formula; symmetry; system; method; result
trigonal Sc2CI2; P-3m1, No. 164; (0001) biaxial strain, ε = -1%; vdW-DF3-opt1; volume 22.2 Å³ per atom
LiNdP4N8; Pnma; -; r2SCAN; "nearest neighbours (P–N) 1.60 Å; nearest neighbours (Li–N) 1.99 Å; nearest neighbours (Nd–N) 2.49 Å"
SrCrO4; P21/c; -; r2SCAN; static permittivity 9.0
CaBi4S7; Cm; -; HSE06; "electronic permittivity 9.69; refractive index 3.11; birefringence 0.449; reflectance below the gap 0.264; electronic polarisability 54.6 Å³ per formula unit"